amorphous Hf39Al32Zr29 oxide by r²SCAN+rVV10 (remark: a learned potential made the glass) => harmonic heat capacity (100 K) 0.143 J/(g K), harmonic heat capacity (150 K) 0.225 J/(g K), harmonic heat capacity (200 K) 0.292 J/(g K), harmonic heat capacity (250 K) 0.344 J/(g K), harmonic heat capacity (300 K) 0.383 J/(g K), harmonic heat capacity (400 K) 0.434 J/(g K)
VRh8 in I4/mmm by DFT (r2SCAN) => width of hyperbolic range 0.00 eV, mean interband ε2 from 800 to 2500 nm 100
NaBeMnSe3 in Cmcm by DFT (r2SCAN) => net moment 0.00 μB/atom
Na2HgTe2 in #139 by r²SCAN+D3(BJ) => volume 35.5 Å³/atom
C15H15N3O2 in #2, at a pressure of 4 GPa by PBEsol+D3(BJ) => hole mass (harmonic mean over directions) 2.258 m_e
LiHfCoSn in #216 by hybrid DFT (HSE06) => calculated least direct gap 2.16 eV, calculated band gap with spin-orbit coupling 1.61 eV, calculated least direct gap with spin-orbit coupling 2.09 eV
Ag7Cu2 in #12, neutral B interstitial defect, supercell size: 36 atoms by vdW-DF2 => density of states within about 0.4 eV of the Fermi level 0.267 states/eV per atom
CoRh4Ga5 in P4/mmm by DFT (r2SCAN) => net moment 0.11 μB/atom